Calculated properties

BaTiO3(11-20) [R3m] grown on Gd2Ti2O7(110) [Fd-3m] by r2SCAN+rVV10 with HSE06 band edges (remark: 4f levels left out) => valence offset (film less substrate) 0.31 eV, conduction offset (film less substrate) -0.52 eV
monoclinic Ba2BiSbO6, Sb_{Bi} center, at the defect's most favorable μ limit by r2SCAN with HSE06 band edges (remark: further charges may be stable) => formation energy with Fermi level in mid gap 0.36 eV
FeB-type hafnium monosilicide by r2SCAN+SOC (remark: The undoped crystal's own electrons and holes change the coefficient by 10 μV/K or more up to 10²¹ per cm³ at 300 K, up to 10²¹ at 600 K and up to 10²¹ at 900 K, and the second set's often at heavier doping and lower temperature too. Those values, of which some even have their sign reversed, hang on the overlap, and on giving electrons and holes the same relaxation time. HSE06 gives these bands no gap) => undoped conductivity over relaxation time (300 K) 120 ×10¹⁸ per Ω m s, undoped conductivity over relaxation time (600 K) 120 ×10¹⁸ per Ω m s, undoped conductivity over relaxation time (900 K) 130 ×10¹⁸ per Ω m s
lanthanum palladium phosphide (La2Pd3P4) [P-4m2] by r²SCAN => resistivity times mean free path along worst axis 44.8 ×10⁻¹⁶ Ω m²
tungsten boride (W5B21) [P63/m] by B3LYP (remark: perhaps far from converged in the k-mesh; in the model cell's axes, which needn't be the real crystal's) => elastic constant C11 629 GPa, elastic constant C12 102 GPa, elastic constant C13 138 GPa, elastic constant C33 543 GPa, elastic constant C44 252 GPa, elastic constant C66 263 GPa
pyrophanite (manganese(II) titanate) [R-3] by r2SCAN+U => nearest neighbours (Ti–O) 1.88 Å, nearest neighbours (Mn–O) 2.11 Å
BaAl2Ge2O8 feldspar, H_{i} center, at the defect's most favorable μ limit by r2SCAN with HSE06 band edges => formation energy with Fermi level at valence band top (charge +1) -2.33 eV, formation energy with Fermi level at valence band top (charge 0) 2.48 eV, formation energy with Fermi level at valence band top (charge -1) 6.19 eV
Ge3TeSe2 [P21/m], hole transport by r2SCAN+SOC (remark: The undoped crystal's own electrons and holes change the coefficient by 10 μV/K or more up to 10¹⁸ per cm³ at 300 K, up to 10¹⁹ at 600 K and up to 10²⁰ at 900 K, and the second set's often at heavier doping and lower temperature too. Those values, of which some even have their sign reversed, hang on the gap, and on giving electrons and holes the same relaxation time. r2SCAN usually makes a gap too narrow. HSE06 gives these bands a gap of 0.42 eV) => highest power factor over relaxation time (300 K) 4.9 ×10¹⁰ W/(m K² s), highest power factor over relaxation time (600 K) 9.5 ×10¹⁰ W/(m K² s), highest power factor over relaxation time (900 K) 12 ×10¹⁰ W/(m K² s)